| formula | symmetry | system | functional | remark | result |
|---|---|---|---|---|---|
| L12 CoNi3 | Pm-3m, No. 221 | - | r2SCAN meta-GGA | doubtful | density 9.192 g/cm^3 |
| (110) AgAs3O8 surface | C2/m, No. 12 | terminated by a half layer of AgAs over 2 O | r2SCAN meta-GGA | - | offset of the empty surface band minimum below the bulk CBM 0.82 eV; isotropic part of the surface stress tensor (positive for tension) 0.0 N/m |
| W2MoVSe8 (tungsten molybdenum vanadium selenide) | Pmm2, No. 25 | v_W^0 defect (site 1 of 2), 24-atom host supercell, chemical potentials taken from the elemental phases | PET-OMat-S (machine-learned potential) | doubtful: it includes the strain energy of another functional's geometry | E_form 4.33 eV |
| 2H-NbS2 | P63/mmc, No. 194 | +2% [11-20] uniaxial strain, lateral dimensions fixed | r²SCAN+rVV10 | - | DOS near EF (about ±0.2 eV) 0.918 states/eV per atom |
| Br2ClK3 | P-3m1, No. 164 | under 0.5 GPa pressure | optB88-vdW | - | calculated lowest direct bandgap 4.574 eV |
| HfTiN (hafnium titanium nitride) | P4/nmm, No. 129 | - | DFT-LDA | - | volume 13.1 Å³/atom |
| O6SbSr2Tl | P21/c, No. 14 | - | r2SCAN meta-GGA | - | me* (DOS) 0.48 m0; conduction-band effective DOS at room temperature 8.4e+18 cm⁻³; energy difference between the first and second conduction bands 2.14 eV; hole effective mass mp* 3.4 m0; hole DOS effective mass 5.1 m0; effective valence band density of states (300 K) 2.9e+20 cm⁻³ |
| Ca2Au3Al4Si2 (calcium gold aluminum silicide) | Cmmm, No. 65 | - | r2SCAN meta-GGA | - | width of the hyperbolic frequency range 0.00 eV; average interband ε₂ between 800 and 2500 nm 24 |
| Pd8Zn2Se (palladium zinc selenide) | P4/mmm, No. 123 | - | r2SCAN meta-GGA | - | absorption cross section per unit volume of a small sphere in water from 400 to 700 nm 18 μm²/μm³; absorption cross section per unit volume of a small sphere in water from 700 to 1350 nm 3.7 μm²/μm³ |
| ScGaAl2N4 (scandium gallium aluminum nitride) | Pmm2, No. 25 | (001)-plane biaxial strain: +1% | WC | - | calculated band-gap energy 2.57 eV |
| Tb2CoGe2 (terbium cobalt germanide) | C2/m, No. 12 | - | r2SCAN meta-GGA | - | bulk elastic modulus 90 GPa |
| NaPdAlF6 | P-31c | - | r2SCAN meta-GGA | - | Weiss temperature -0.41 K |